Computed values

Q: What does rev-vdW-DF2 give for MnBr2 (P-3m1) (remark: not the ground state)?
A: The volume of the unit cell (3 atoms) is 79.16 Å³.

Task: estimate the GFN1-xTB (tight binding) result for ordered In0.25Ga0.75P0.75As0.25 (No. 160).
Answer: cell volume (hexagonal axes) 561.7 Å³ and number of atoms in the cell 24

Task: estimate the r²SCAN result for BaCa5Ir2O12 (No. 1).
Answer: cell volume 293.2 Å³, number of formula units Z 1 and volume per atom 14.66 Å³

Task: estimate the PBEsol result for Au4In4TeSe7 (Pm).
Answer: cell volume V 455.1 Å³ and number of atoms in the cell 16

Q: What does vdW-DF3-opt1 give for Ru2CoNiAl4 (No. 99)?
A: The unit cell volume is 100.2 Å³ and the number of atoms in the cell is 8.

Q: What does r²SCAN give for FeNbO4 (C2/m)?
A: The cell volume (Z = 4) is 305.5 Å³.

Q: What does rVV10 give for ordered In0.25Ga0.75TeI (No. 1)?
A: The unit-cell volume is 440.2 Å³ and the number of atoms in the cell is 12.

Task: estimate the MACE-MPA-0 (machine-learned potential) result for Zr5Si4 (No. 166).
Answer: cell volume (hexagonal axes) 543.7 Å³ and number of formula units Z 3

Task: estimate the PBE result for Ba3PbMn4O12 (P-3m1) (remark: not the ground state).
Answer: unit cell volume (Z = 1) 260.6 Å³ and volume per atom 13.03 Å³

Task: estimate the r2SCAN+rVV10 result for LiMoAsS (No. 160).
Answer: cell volume (hexagonal axes, 12 atoms) 192.2 Å³

Task: estimate the PBEsol result for ordered HfGe0.5Si0.5O4 (No. 65).
Answer: unit cell volume (24 atoms) 252.0 Å³

Q: What does PW91 give for galena (lead sulfide)?
A: The volume of the unit cell (8 atoms) is 215.7 Å³.